Crystal & Symmetry & Functional & Result \\
\hline
AgS$_2$Y & C2 & r²SCAN & conventional cell volume (Z = 2) 177.5 Å³; volume per atom 22.19 Å³ \\
Fe2PtPd & Cmmm & PET-OMat-S (machine-learned potential) & conventional cell volume 111.1 Å³; number of atoms in the cell 8 \\
3R β-In$_2$Se$_3$ & - & LDA & conventional cell volume (hexagonal axes) 360.4 Å³; number of atoms in the cell 15 \\
Bi$_4$Lu$_2$O$_9$ & C2/m & r²SCAN & conventional cell volume 456.6 Å³; number of formula units Z 2; volume per atom 15.22 Å³ \\